First-principles data

Ho2C2Se (C2/c) by r2SCAN meta-GGA => cell volume 356.0 Å³, number of formula units Z 4, volume per atom 17.80 Å³
Ba3Zr2Os2O12 (Pn-3m) by HSE06 hybrid DFT => unit-cell volume 531.6 Å³, number of formula units Z 2
ScNi4As2 (P4_2/mnm) by r2SCAN meta-GGA => volume of the conventional unit cell 184.2 Å³, number of atoms in the cell 14, volume per atom 13.16 Å³
BaTa18Mo16As4 (P4/mmm) by r2SCAN+rVV10 => unit-cell volume 690.7 Å³, number of atoms in the cell 39
HfSi5N8 (Pm) by SevenNet-0 (machine-learned potential) => unit cell volume (14 atoms) 163.0 Å³
NbMo5IrPt (Pmm2) by DFT (PBE) => cell volume V (8 atoms) 127.3 Å³, volume per atom 15.91 Å³
SrAlSi2 (Pnma) by r2SCAN meta-GGA => volume of the unit cell 700.5 Å³, number of atoms in the cell 32
NbNiSi2 (P4/nmm) by DFT (PBEsol) => volume of the unit cell (8 atoms) 108.5 Å³, volume per atom 13.56 Å³
V3Mn4Si (R-3m) by r2SCAN meta-GGA => volume of the unit cell (hexagonal axes, 24 atoms) 315.1 Å³
zinc-blende SiGe by GFN1-xTB (tight binding) => unit cell volume 185.1 Å³, number of formula units Z 4
VWN3 (Pca2_1) by r2SCAN+rVV10 => volume of the conventional unit cell 204.0 Å³, number of atoms in the cell 20
Zn3CdTe4 (P-43m) by AM05 => cell volume 238.0 Å³, number of formula units Z 1, volume per atom 29.75 Å³
SrCN2 (C2/m) by DFT (PBEsol) => unit-cell volume (Z = 2) 135.4 Å³
BaPbZr2O6 (R3) by r2SCAN meta-GGA => cell volume (hexagonal axes) 442.5 Å³, number of formula units Z 3
Mo5RuRhAl (Pmm2) by HISS => unit cell volume 116.5 Å³, number of atoms in the cell 8
antiferroelectric potassium cyanide by DFT (PBEsol) => cell volume V 132.7 Å³, number of formula units Z 2, volume per atom 22.11 Å³
diamond cubic Si (Fd-3m) by vdW-DF-cx => unit-cell volume (8 atoms) 164.9 Å³
Tc3Pt (P6_3/mmc) by r2SCAN meta-GGA => unit cell volume (Z = 2) 114.8 Å³, volume per atom 14.35 Å³
NbZrCN (P4/mmm) by DFT (PBE) => cell volume 46.79 Å³, number of formula units Z 1
Li3DyEr2S6 (C2/m) by r2SCAN meta-GGA => volume of the conventional unit cell 481.4 Å³, number of atoms in the cell 24
Na5PrW4O16 (P2/m) by r2SCAN meta-GGA => cell volume 373.1 Å³, number of atoms in the cell 26, volume per atom 14.35 Å³
barium orthotitanate (I4/mmm) by DFT (PBEsol) => unit cell volume (14 atoms) 212.3 Å³, volume per atom 15.16 Å³
Ta2CuBe3 (R-3m) by r2SCAN meta-GGA => volume of the unit cell (hexagonal axes) 214.7 Å³, number of atoms in the cell 18
CdZn3Se2Te2 (P3m1) by r2SCAN meta-GGA => volume of the conventional unit cell 217.1 Å³, number of atoms in the cell 8, volume per atom 27.13 Å³
CaCd2As2 (P-3m1) by DFT (PBEsol) => unit cell volume (Z = 1) 117.3 Å³
Ta5Mo3 (P2/m) by r2SCAN meta-GGA => unit cell volume (8 atoms) 136.0 Å³, volume per atom 17.00 Å³
ZrMnGe (I4/mmm) by DFT (PBEsol) => conventional cell volume (12 atoms) 190.7 Å³, volume per atom 15.89 Å³
NiHfF6 (Fm-3m) by DFT (PBE) => volume of the conventional unit cell (Z = 4) 518.5 Å³
Zn3In2Se6 (P3m1) by r2SCAN+rVV10 => cell volume V (Z = 1) 270.2 Å³
V8GaC4 (P63/mmc) by r2SCAN meta-GGA => cell volume (26 atoms) 287.3 Å³
Ca3Si9B36C (R3m) by r2SCAN meta-GGA => unit-cell volume (hexagonal axes) 1476 Å³, number of atoms in the cell 147, volume per atom 10.04 Å³
Ir2NiRuAl4 (Cmmm) by DFT-LDA => unit cell volume 202.2 Å³, number of atoms in the cell 16, volume per atom 12.64 Å³